Simulation summary

At the r²SCAN level, the Zn2MnPd2O8(100) surface (C2/m, no. 12) (Zn-terminated, with 4 O beneath) shows an azimuthally averaged tensile surface stress of -1.7 N/m.
According to r²SCAN, the FeCo3Al2(100) surface (P4/mmm, no. 123) (terminated by half a plane of FeAl2, with 3 Co beneath) has an azimuthally averaged tensile surface stress of 2.7 N/m.
According to r2SCAN+rVV10, the Ba5Sb4(100) surface (Cmce, no. 64) (Sb-terminated, with 2 Ba beneath) has an azimuthally averaged tensile surface stress of 0.2 N/m.
According to r²SCAN, the (100) surface of NdNiC2 (Amm2) (ending in half a plane of Nd over NiC2) has an azimuthally averaged tensile surface stress of 1.0 N/m.
At the r²SCAN level, the (001) surface of Y2Ti2Ge2N (I4/mmm) (ending in Y over Ge) shows an azimuthally averaged tensile surface stress of 1.7 N/m.